Simulation summary

triclinic Ba3ScInN4 (space group P-1); r²SCAN; enthalpy of formation -0.88 eV per atom
rhombohedral K2ErIO6 (space group R-3m); r²SCAN; enthalpy of formation -1.83 eV per atom
rhombohedral ordered Hf0.25Zr0.75S2 (space group R-3m); SevenNet-l3i5+D3(BJ) (machine-learned potential); enthalpy of formation -1.64 eV per atom
cubic Zn7CoTe8 (space group F-43m); r2SCAN+rVV10; enthalpy of formation -0.46 eV per atom
orthorhombic BiPt3O6 (space group Cmmm); r²SCAN; enthalpy of formation -0.71 eV per atom
orthorhombic Pt2PdGe (space group Fmmm); r²SCAN; enthalpy of formation -0.36 eV per atom
B5N2PAs2 (space group R3m); HSE (remark: doubtful: it includes the strain energy of another functional's geometry); enthalpy of formation -0.06 eV per atom
orthorhombic SrSc4Te6 (space group Cmcm); r2SCAN+rVV10; enthalpy of formation -1.50 eV per atom
monoclinic CaAl2SiO6 (space group P2/c); r²SCAN; enthalpy of formation -3.29 eV per atom [observed: CaAl2SiO6 (phase not stated): formation enthalpy = -3293 kJ/mol (298 K)]
tetragonal Ti2VAuC (space group P4/mmm); r²SCAN; enthalpy of formation -0.63 eV per atom
tetragonal Ta3Ni4 (space group I4/mmm); r²SCAN; enthalpy of formation -0.27 eV per atom
orthorhombic BaLuAgSe3 (space group Cmcm); GAM; enthalpy of formation -1.14 eV per atom